r2SCAN run on Ni2MgSi2 (Cmcm) finished: total spin moment = 0.00 μB per formula unit
r2SCAN+rVV10 run on W3TeSe2S3 (P21) finished: net moment per formula unit = 0.00 μB